Vanadium substituting for As in Ga2Al2As2O9 (Pbam) was studied in HSE06, where its transition level above valence band (+2/+1) equals 0.15 eV, its transition level below conduction band (+2/+1) equals 4.85 eV, its transition level above valence band (+1/0) equals 1.40 eV, its transition level below conduction band (+1/0) equals 3.60 eV, its transition level above valence band (0/-1) equals 4.15 eV and its transition level below conduction band (0/-1) equals 0.85 eV.